SrGaAlSe4 (P4/nbm) / GGA-PBEsol / ΔH_f: -1.14 eV per atom
orthorhombic yttrium tungstate, (010) face, 2 O termination above 2 O, W and 2 W / r2SCAN meta-GGA / outward relaxation of surface O atoms relative to the slab center: -0.05 Å
Cu8GeSe6 (Cc) / r2SCAN meta-GGA / atomic volume: 18.4 Å³/atom
Cu2AuZn8 (Imm2) / r2SCAN meta-GGA / calculated band gap with SOC: 0.00 eV
H4Pb2CuO4Br2 (P4mm) / r2SCAN meta-GGA / atomic volume: 15.8 Å³/atom
PuTiO5 (C2/m) / r²SCAN+U / ΔH_f: -2.82 eV per atom
Ca2CuO2Br (R-3m) / r2SCAN meta-GGA / hull distance: 18 meV per atom / energy of cohesion: 4.83 eV per atom / calculated density: 3.73 g cm⁻³
TiTaAu (P4/nmm) / r2SCAN meta-GGA / average Bader volume per Ti atom: 10.8 Å3 / average Bader volume per Ta atom: 19.8 Å3 / average Bader volume per Au atom: 21.1 Å3
LaCoNi2Ga4 (R-3m) / r2SCAN meta-GGA / V_zz(La): 4.12 ×10²¹ V/m² / asymmetry parameter of the electric field gradient at La: 0.04 / La quadrupolar coupling constant C_Q (absolute value): 20.5 MHz / position of the highest-frequency peak in the lanthanum NQR spectrum: 4.40 MHz / V_zz(Co): 0.43 ×10²¹ V/m² / asymmetry parameter of the electric field gradient at Co: 0.38
cotunnite-type barium iodide / vdW-DF3-opt2 / calculated E_g: 3.13 eV
Li2AgSn (Fm-3m) / r2SCAN meta-GGA / bare plasma frequency ω_pl: 7.20 eV / Fermi-surface rms average of v_F: 10.9 ×10⁵ m/s / resistivity–mean free path product (ρλ): 10.5 ×10⁻¹⁶ Ω m²
C14H10AgN5O3S2 (P2/c) / r²SCAN+rVV10 shifted to the HSE06 gap / threshold energy for direct absorption of 1 per micrometer: 3.11 eV / calculated absorption onset energy minus bandgap: 0.26 eV / threshold energy for direct absorption of 10 per micrometer: 3.26 eV / direct-transition absorption coefficient α(589 nm): 0.00 per μm / ideal PCE at 0.5 μm absorber thickness (direct transitions only): 2.6 %
La3CuGeSe7 (P63) / r²SCAN+rVV10 / electron effective mass in the ab plane: 0.90 m_e / electron mass parallel to the c-axis: 0.45 m_e
ordered In0.75Ga0.25As (Amm2) / PET-OMAD-S (machine-learned potential) / max. Γ phonon freq. (computed cell): 239.9 1/cm / mixing enthalpy with respect to P42/mnm InAs and P42/mnm GaAs: 13.71 meV per atom
NaNi4O8 (C2/m), (001) surface / r2SCAN meta-GGA / E_vac − E_F: 5.67 eV
ordered Ba0.5Ca0.5MgIn (P-3m1) / r2SCAN meta-GGA / Ca quadrupolar coupling constant C_Q (absolute value): 0.424 MHz / position of the highest-frequency peak in the calcium NQR spectrum: 0.091 MHz / V_zz(Mg): 1.34 ×10²¹ V/m² / asymmetry parameter of the electric field gradient at Mg: 0.00 / Mg quadrupolar coupling constant C_Q (absolute value): 6.46 MHz / position of the highest-frequency peak in the magnesium NQR spectrum: 1.94 MHz